r2SCAN+rVV10, an upper bound run on NbI₂Cl₃ (P-1) finished: E_nonpolar − E_polar = 0.0 meV atom⁻¹, ferroelectric switching barrier = 0.0 meV atom⁻¹
r2SCAN+D4 run on MoO3·H2O (P21) finished: E_nonpolar − E_polar = 20.4 meV atom⁻¹, ferroelectric switching barrier = 20.4 meV atom⁻¹
r2SCAN+rVV10, an upper bound run on antimony trioxide (Sb₂O₃) (Cc) finished: E_nonpolar − E_polar = -4.0 meV atom⁻¹, ferroelectric switching barrier = 58.6 meV atom⁻¹
r2SCAN+D4 run on TaO₂(OH) (Ima2) finished: E_nonpolar − E_polar = 13.9 meV atom⁻¹, ferroelectric switching barrier = 13.9 meV atom⁻¹
vdW-DF-cx run on TlNbOBr4 (C2) finished: E_nonpolar − E_polar = 5.8 meV atom⁻¹, ferroelectric switching barrier = 5.8 meV atom⁻¹
r2SCAN, an upper bound run on LiBe₂BS₄ (I-42m) finished: E_nonpolar − E_polar = 0.0 meV atom⁻¹, ferroelectric switching barrier = 0.0 meV atom⁻¹
r2SCAN+rVV10, an upper bound run on KH₃TeO₄ (P2₁) finished: E_nonpolar − E_polar = 18.3 meV atom⁻¹
DFT (r2SCAN) run on DyCuW₂O₈ (P-1) finished: E_nonpolar − E_polar = 0.0 meV atom⁻¹, ferroelectric switching barrier = 0.0 meV atom⁻¹